Computed values

Within r²SCAN, tetragonal YPt2Si2 (I4/mmm) is found to have a volume per atom of 17 Å3/atom.

Within r²SCAN, Zr3NiPd3As4 (Pm) is found to have a plasma energy of 1.01 eV, a root-mean-square Fermi velocity of 2.41 ×10⁵ m/s, a ρ0 × λ of 127 ×10⁻¹⁶ Ω m², a smallest intraband plasma frequency of 0.81 eV, a highest plasma frequency ωp in any direction of 1.12 eV and an electrical resistivity times electron mean free path (ρ·λ) for transport along the best axis of 100 ×10⁻¹⁶ Ω m².

C8H15NO6 (P21) was studied in r²SCAN+rVV10 shifted to the HSE06 gap, where its refractive index n (λ → ∞) equals 1.59, its electronic dielectric constant equals 2.52, its n(589 nm) equals 1.60, its static electronic birefringence equals 0.056, its birefringence at 589 nm equals 0.060 and its Abbe number equals 69.

Within r²SCAN, NiCuAuZn (Pmmm) is found to have a volume per atom of 13 Å3/atom.

Within r²SCAN+rVV10, monoclinic Na2AgPaBr8 (P2/m) is found to have a main component Vzz of the EFG tensor at Pa of 4.21 ×10²¹ V/m² and a protactinium electric field gradient (EFG) asymmetry parameter of 0.54.

Within DFT-LDA, tetragonal LaPt2Ga2 (P4/nmm) (remark: doubtful: it includes the strain energy of another functional's geometry) is found to have a formation enthalpy of -1.0 eV atom⁻¹.

Within r²SCAN+DMFT at 600 K with a fixed double counting, tetragonal NaCr4N4 (I4/m) (double counting: fixed, bands: r2scan, kelvin: 600) is found to have a smaller of the magnetic-ion shares of the valence and conduction band edge states in DMFT, taken as 0 when no gap exists or a wide band sets it of 0.00 %.

Within r²SCAN, CrRhPt2 (I4/mmm) is found to have a size of the spin moment per chromium atom with spin-orbit interaction included of 2.97 μ_B and a size of the spin moment per rhodium atom with spin-orbit interaction included of 0.28 μ_B.

TiCr2In (Pmma) was studied in r²SCAN, where its volume per atom equals 16 Å3/atom.

Within r²SCAN shifted to the HSE06 gap, orthorhombic PbTiO3 (PTO) (Imma) is found to have a calculated onset energy in excess of the band gap Eg of 0.64 eV, a direct absorption onset at α = 10 μm⁻¹ of 3.87 eV, a coefficient of direct absorption for 589 nm light of 0.00 per μm and a maximum theoretical PV efficiency for a 0.5-micrometer-thick absorber (direct absorption only) of 2.5 %.

Within HSE06+SOC, holes in Ag2BeSiTe4 (I-4) is found to have a Seebeck coefficient α for a doping density of 1e+18/cm³ at 300 K of 375 μV/K, a Seebeck coefficient α for a doping density of 1e+19/cm³ at 300 K of 196 μV/K, a Seebeck coefficient α for a doping density of 1e+20/cm³ at 300 K of 90 μV/K and a Seebeck coefficient α for a doping density of 1e+21/cm³ at 300 K of 36 μV/K.

triclinic TaP2 (tantalum diphosphide) (P-1) was studied in DFT-LDA, where its volume per atom equals 15 Å3/atom.